Calculated properties

1. Sc₂GeAs (101̄7) surface [R3̄m]: r2SCAN E_surf 0.99 J m⁻²